MgZnS2 [Cm, no. 8]
functional: PET-OMat-S (machine-learned potential)
average volume per atom: 21.7 Å^3/atom